Calculated properties

formula  space group  system  theory  result  experiment
Sc12Co6Rh  Im-3, No. 204  -  r2SCAN meta-GGA  Curie temperature 192 K; mean field temperature 274 K; Curie Weiss temperature 274 K  -
MgCu2As2  I4/mmm, No. 139  -  r2SCAN meta-GGA  volume 17 Å³ per atom  -
Al6VCrMn8  I4/mmm, No. 139  -  PET-OMat-S (machine-learned potential)  volume 12 Å³ per atom  -
KBiW2O8 (potassium bismuth tungstate)  C2/c, No. 15  -  r2SCAN meta-GGA  energy above hull 0.0 meV/atom; cohesive energy 5.67 eV/atom; density 7.46 g/cm³; formation energy with spin-orbit coupling -2.135 eV/atom  density 7.57 g/cm³ (single crystal)
chalcopyrite copper gallium diselenide  I-42d, No. 122  +0.5% biaxial strain parallel to (100)  r2SCAN+D4  energy relative to the unstrained cell 0.296 meV/atom; mean in-plane stress, positive in tension 0.439 GPa  -
ordered SiTe0.5S1.5  C2, No. 5  -  r2SCAN meta-GGA  formation energy -0.5 eV per atom  -
YCBr  C2/m, No. 12  -  r2SCAN+rVV10  bulk modulus 34 GPa  -
BaSrHf3O8  Cm, No. 8  -  r2SCAN+D3(BJ)  volume 16 Å³ per atom  -
NaBa3RuO6  R-3c, No. 167  -  r2SCAN meta-GGA  bulk modulus 94 GPa  -
YMg  P4/nmm, No. 129  -  r2SCAN meta-GGA  theoretical band gap 0.0 eV  -
MgRhCu4  F-43m  -  r2SCAN meta-GGA  volume 13 Å³ per atom  -
tetragonal InGaSb2(001) [zincblende (100)] on top of tetragonal Cu2HgSiTe4(001)  -  -  r2SCAN+rVV10  work of separation 1.04 J/m²; shortest distance across 2.51 Å; interface dipole 0.163 eV  -